Calculated properties

According to DFT (r2SCAN), tetragonal KBaScPoO6 (space group P4/nmm) has a volume of the conventional unit cell (20 atoms) of 285.0 Å³.
At the DFT (r2SCAN) level, hexagonal LaPd5 (space group P6/mmm) shows a volume of the conventional unit cell (Z = 1) of 110.8 Å³ and a volume per atom of 18.47 Å³.
At the PET-OMat-S (machine-learned potential) level, monoclinic SrV2O6 (space group C2/m) shows a volume of the conventional unit cell of 310.3 Å³, a number of atoms in the cell of 18 and a volume per atom of 17.24 Å³.
At the hybrid DFT (HSE06) level, tetragonal MoRh2Si (space group P4/mmm) shows a volume of the conventional unit cell of 53.35 Å³ and a number of atoms in the cell of 4.